Calculations on CuO3Sn2 (space group #2) with r2SCAN+rVV10 yield a calculated electronic band gap of 0.00 eV. With r2SCAN and HSE06, we obtain for Y3ReO7 (space group C2221) an elastic stiffness constant C11 of 193 GPa, an elastic stiffness constant C12 of 85.0 GPa, an elastic stiffness constant C13 of 106 GPa, an elastic stiffness constant C22 of 302 GPa, an elastic stiffness constant C23 of 123 GPa and an elastic stiffness constant C33 of 310 GPa. Calculations on CaB2Te4 (space group Cccm) with SevenNet-0 (machine-learned potential) yield a VRH shear modulus G of 16.77 GPa, a Young's modulus (Voigt–Reuss–Hill average) of 44.03 GPa, a Poisson's ratio νH in the Hill approximation of 0.313, a longitudinal wave speed cL in a polycrystal of 3.515 km/s, a transverse acoustic velocity vT in polycrystalline form of 1.835 km/s and a Debye temperature (elastic) of 203.1 K. With r²SCAN, we obtain for InAlMoO6 (space group P42nm) (at 300 K) a median free path ℓ of the phonons that carry heat of 25 nm, a κ-weighted median phonon speed of 3.4 km/s and a median relaxation time τ of the heat carriers of 7.0 ps. Calculations on Ru substituting for Cu in stannite Cu2HgSnSe4 (space group I-42m) (1 in 8) with GAM (remark: doubtful: it includes the strain energy of another functional's geometry) yield a ΔE_sub of 1.98 eV. With r2SCAN+rVV10, we obtain for O3Sn2Zn (space group #44) an enthalpy of formation of -1.40 eV/atom. Calculations on ordered Ti3In0.5Ga0.5 (space group #225) with r²SCAN (remark: the magnetic order is undecided) yield a max. atomic moment of 0.63 μ_B, a saturation magnetization of 0.00 T, an absolute value of the spin polarization at EF of 0.00 % and an energy by which FM order is favored over the best competing order of -1 meV per magnetic atom. Calculations on Ba2O6SnTi (space group #225) with GGA-PBEsol yield a cell parameter a of 8.094 Å, a ρ of 6.729 g cm⁻³, a mean nearest-neighbor separation of 2.160 Å, a minimum first-shell distance around Sn of 2.076 Å and a longest Sn–neighbour distance in the first coordination sphere of 2.076 Å. Calculations on the cubic NaCl(100)/orthorhombic Sr2Nb2O7(010) interface with r2SCAN+rVV10 yield an ideal work of separation of 0.620 J/m^2, a minimum atom–atom distance between film and substrate of 2.35 Å and an interface dipole potential of 0.151 eV. With r2SCAN+SOC, we obtain for CrCoNi6 (space group Amm2) a magnetocrystalline anisotropy coefficient of 0.23 MJ/m³, a magneto-crystalline anisotropy energy E_MCA of 0.017 meV per magnetic atom, an anisotropy field Ba of 2.0 T, a magnetic hardness parameter √(K/(μ₀M_s²)) of 1.91, a BH_max limit of 15 kJ/m³ and a total spin magnetisation (μ₀M_spin) of 0.28 T. With r²SCAN, we obtain for GdY3Sc4O12 (space group Pm) a hole effective mass (harmonic mean over directions) of 1.015 m0 and a maximum spin magnetic moment on a single atom of 6.915 μ_B. With PET-MAD-S 1.6 (machine-learned potential), we obtain for As2CuY2 (space group #194) a bulk modulus B0 of 82 GPa. With r2SCAN+rVV10, we obtain for amorphous Al83Ti17 oxide (remark: a learned potential made the glass) a mass density of 3.376 g cm⁻³, a Young's modulus (Y) of 160.709 GPa, an average cation CN of 4.827, a mean nearest-neighbour bond distance of 1.839 Å and a formation energy of -3.237 eV/atom. With r²SCAN, we obtain for GeMn2O8Zn2 (space group #12) a ρ of 5.40 g cm⁻³, an energy above the convex hull of competing phases of 88 meV/atom and an E_coh of 4.56 eV/atom. With HSE12s, we obtain for the (11-20) surface of RbNbCl6 (space group R-3m) (14.4 Å film) a surface ionization potential of 8.47 eV. Calculations on BeHg2SSe2 (space group #156) with r²SCAN yield a volume per atom of 19.9 Å3/atom. With r2SCAN+U shifted to the HSE06 gap, we obtain for F6FeKZn (space group #74) a refractive index na at 589 nm of 1.47, a refractive index along the b axis at 589 nm of 1.45 and an index of refraction along c at a wavelength of 589 nm of 1.46. Calculations on Ag2ZnAl (space group Cm) with r²SCAN yield a Zn-site Vzz of 1.02 ×10²¹ V/m², a Zn quadrupolar asymmetry parameter ηQ of 0.82, an unsigned quadrupole coupling constant (QCC) of Zn of 3.01 MHz, a highest pure quadrupole resonance frequency of zinc of 0.820 MHz, an Al-site Vzz of -0.57 ×10²¹ V/m² and an Al quadrupolar asymmetry parameter ηQ of 0.35. Calculations on a CN4Nb4Ta(110) slab (space group #107) (film thickness 6.6 Å) with r²SCAN yield a density of states N(E) averaged over approximately EF ± 0.2 eV of 0.499 states/eV per atom. Calculations on Ta2MoAu (space group P4/mmm) with r²SCAN yield an ε″ (interband, 0.5 eV) of 51, an ε″ (interband, 0.75 eV) of 37, an ε″ (interband, 1 eV) of 29, an ε″ (interband, 1.25 eV) of 25, an ε″ (interband, 1.5 eV) of 19 and an ε″ (interband, 2 eV) of 21. Calculations on Li2Pd (space group P6/mmm) with r2SCAN+rVV10 yield a calculated electronic band gap of 0.00 eV. Calculations on electrons in the conduction band of NbO8ScSi2 (space group #119) with r2SCAN+SOC yield a (PF/τ)_max (300 K) of 18 ×10¹⁰ W/(m K² s), a (PF/τ)_max (600 K) of 29 ×10¹⁰ W/(m K² s) and a (PF/τ)_max (900 K) of 31 ×10¹⁰ W/(m K² s). With r²SCAN, we obtain for an isolated Zr impurity in CoPd (space group #63) (remark: it replaces Co) a solution energy referenced to the solute chemical potential at saturation of 2.23 eV, a misfit volume ΔV of 10.5 Å³ per solute atom and an impurity magnetic moment of -0.2 μ_B. Calculations on Ru substituting for Pd (RuPd) (next to 6 Ge, 2 Ni and 2 Pt) in Ge8Ni5Pd2Pt (space group #6) (1 in every 4 substituted) with GGA-PBEsol yield a ΔE_sub of 0.39 eV. Calculations on Ga2Ta3 (space group #127) with r²SCAN yield an enthalpy of formation of -0.36 eV/atom. With r²SCAN, we obtain for Ca3Ga4Ru4 (space group #217) a plasma frequency of 1.75 eV, a square root of the mean-square Fermi velocity of 2.93 ×10⁵ m/s and a ρλ of 49.4 ×10⁻¹⁶ Ω m². With GGA-PBEsol, we obtain for AgAl8Ga7Sb16 (space group #1) a bulk modulus B0 of 52 GPa. With r2SCAN+rVV10, we obtain for the tetragonal Pb2ZrTiO6(110) [perovskite (100)]/cubic MgS(100) interface an ideal work of separation of 0.774 J/m^2, a minimum atom–atom distance between film and substrate of 2.12 Å and an interface dipole potential of -0.619 eV. Calculations on CoFe4O8Zn (space group #160) with r2SCAN+U yield a bulk modulus B0 of 186 GPa. With HSE12s+SOC, we obtain for VPt (space group P4/mmm) a softest optical mode frequency at q = 0 (negative if unstable) of 179.8 cm^-1. With r2SCAN+rVV10, we obtain for Ba3GaSb3 (space group #62) a Ga-site Vzz of -3.02 ×10²¹ V/m², a Ga quadrupolar asymmetry parameter ηQ of 0.65, an unsigned quadrupole coupling constant (QCC) of Ga of 12.5 MHz and a highest pure quadrupole resonance frequency of gallium of 6.67 MHz. Calculations on an OTeTh(001) slab (space group #129) (top layer Te, then Th) with r²SCAN yield a γ_surf of 0.06 J/m^2.